{"compound": "M-NdTaO4", "method": "DFT (r2SCAN)", "bulk modulus [GPa]": 148}